First-principles data

| Formula | Space group | System | Functional | Remark | Result |
|---|---|---|---|---|---|
| MgPS₂Se | C2/m | for T = 600 K | r2SCAN+rVV10 | - | κL along a 4.0 W m⁻¹ K⁻¹; lattice thermal conductivity along the b axis 3.8 W m⁻¹ K⁻¹; lattice thermal conductivity κl in the c direction 1.1 W m⁻¹ K⁻¹ |
| β-O₂Sb | C2/c | for T = 300 K | r2SCAN meta-GGA | - | κL along a 11 W m⁻¹ K⁻¹; lattice thermal conductivity along the b axis 9.1 W m⁻¹ K⁻¹; lattice thermal conductivity κl in the c direction 12 W m⁻¹ K⁻¹ |
| AlO₆SbV | P4₂nm | for T = 300 K | r2SCAN+U | - | lattice component of thermal conductivity (κl) 21 W m⁻¹ K⁻¹; lattice thermal conductivity without isotope scattering 21 W m⁻¹ K⁻¹; phonon thermal conductivity for a grain size of 100 nm 11 W m⁻¹ K⁻¹; thermal diffusivity due to phonons 7.3 mm²/s; CV 2.85 MJ/(m³ K); anharmonic phonon line width in % of frequency (heat-capacity-weighted average) 0.95 |
| F₄OV₂ | C2/c | for T = 300 K | r2SCAN+U | - | lattice component of thermal conductivity (κl) 8.4 W m⁻¹ K⁻¹; lattice thermal conductivity without isotope scattering 8.4 W m⁻¹ K⁻¹; phonon thermal conductivity for a grain size of 100 nm 5.9 W m⁻¹ K⁻¹; thermal diffusivity due to phonons 2.9 mm²/s; CV 2.87 MJ/(m³ K); anharmonic phonon line width in % of frequency (heat-capacity-weighted average) 1.6 |
| GaInS₂Se₂Zn | C2 | for T = 300 K | r2SCAN meta-GGA | - | κL along a 6.8 W m⁻¹ K⁻¹; lattice thermal conductivity along the b axis 9.3 W m⁻¹ K⁻¹; lattice thermal conductivity κl in the c direction 7.1 W m⁻¹ K⁻¹ |
| BiMnO₆Sb | P3̄1c | for T = 600 K | r2SCAN+U | - | lattice component of thermal conductivity (κl) 3.0 W m⁻¹ K⁻¹; lattice thermal conductivity without isotope scattering 3.0 W m⁻¹ K⁻¹; phonon thermal conductivity for a grain size of 100 nm 2.6 W m⁻¹ K⁻¹; thermal diffusivity due to phonons 0.99 mm²/s; CV 3.02 MJ/(m³ K); anharmonic phonon line width in % of frequency (heat-capacity-weighted average) 2.5 |
| GeO | P2₁2₁2₁ | for T = 600 K | r2SCAN meta-GGA | - | κL along a 1.5 W m⁻¹ K⁻¹; lattice thermal conductivity along the b axis 1.4 W m⁻¹ K⁻¹; lattice thermal conductivity κl in the c direction 1.6 W m⁻¹ K⁻¹ |
| CoO₃V | P1̄ | for T = 300 K | r2SCAN+U | - | lattice component of thermal conductivity (κl) 9.7 W m⁻¹ K⁻¹; lattice thermal conductivity without isotope scattering 9.7 W m⁻¹ K⁻¹; phonon thermal conductivity for a grain size of 100 nm 6.2 W m⁻¹ K⁻¹; thermal diffusivity due to phonons 3.1 mm²/s; CV 3.13 MJ/(m³ K); anharmonic phonon line width in % of frequency (heat-capacity-weighted average) 2.1 |
| CaAl2S4 | Cccm | at 600 K | r2SCAN meta-GGA | - | lattice component of thermal conductivity (κl) 1.7 W m⁻¹ K⁻¹; lattice thermal conductivity without isotope scattering 1.7 W m⁻¹ K⁻¹; phonon thermal conductivity for a grain size of 100 nm 1.5 W m⁻¹ K⁻¹; thermal diffusivity due to phonons 0.96 mm²/s; CV 1.81 MJ/(m³ K); anharmonic phonon line width in % of frequency (heat-capacity-weighted average) 4.1 |
| As₂H₂KO₈Sc | C2/c | for T = 300 K | r2SCAN meta-GGA | - | κL along a 0.98 W m⁻¹ K⁻¹; lattice thermal conductivity along the b axis 1.3 W m⁻¹ K⁻¹; lattice thermal conductivity κl in the c direction 1.6 W m⁻¹ K⁻¹ |
| olivine-type Cl₄Na₂Zn | - | for T = 300 K | r2SCAN meta-GGA | - | κL along a 0.75 W m⁻¹ K⁻¹; lattice thermal conductivity along the b axis 0.99 W m⁻¹ K⁻¹; lattice thermal conductivity κl in the c direction 1.3 W m⁻¹ K⁻¹ |
| Ga4As3N | P-43m | at 300 K | r2SCAN meta-GGA | metallic, and in good metals electrons carry most of the heat; the lattice part leaves out scattering by electrons, so may be too high | lattice component of thermal conductivity (κl) 21 W m⁻¹ K⁻¹; lattice thermal conductivity without isotope scattering 22 W m⁻¹ K⁻¹; phonon thermal conductivity for a grain size of 100 nm 9.3 W m⁻¹ K⁻¹; thermal diffusivity due to phonons 11 mm²/s; CV 1.92 MJ/(m³ K); anharmonic phonon line width in % of frequency (heat-capacity-weighted average) 0.63 |
| B₂O₆SrZr | R3̄ | for T = 600 K | r2SCAN meta-GGA | - | κL along a 2.8 W m⁻¹ K⁻¹; lattice thermal conductivity along the b axis 2.8 W m⁻¹ K⁻¹; lattice thermal conductivity κl in the c direction 1.8 W m⁻¹ K⁻¹ |
| Co2(TeO3)Cl2 | P21/m | at 300 K | r2SCAN+U+rVV10 | - | κL along a 3.4 W m⁻¹ K⁻¹; lattice thermal conductivity along the b axis 3.5 W m⁻¹ K⁻¹; lattice thermal conductivity κl in the c direction 1.4 W m⁻¹ K⁻¹ |
| SrZrSi2O7 | P21/c | at 300 K | r2SCAN meta-GGA | - | lattice component of thermal conductivity (κl) 3.2 W m⁻¹ K⁻¹; lattice thermal conductivity without isotope scattering 3.2 W m⁻¹ K⁻¹; phonon thermal conductivity for a grain size of 100 nm 2.3 W m⁻¹ K⁻¹; thermal diffusivity due to phonons 1.5 mm²/s; CV 2.12 MJ/(m³ K); anharmonic phonon line width in % of frequency (heat-capacity-weighted average) 1.9 |
| Mn3PS8 | R-3m | at 300 K | r2SCAN+rVV10 | - | lattice component of thermal conductivity (κl) 32 W m⁻¹ K⁻¹; lattice thermal conductivity without isotope scattering 32 W m⁻¹ K⁻¹; phonon thermal conductivity for a grain size of 100 nm 17 W m⁻¹ K⁻¹; thermal diffusivity due to phonons 16 mm²/s; CV 1.96 MJ/(m³ K); anharmonic phonon line width in % of frequency (heat-capacity-weighted average) 0.36 |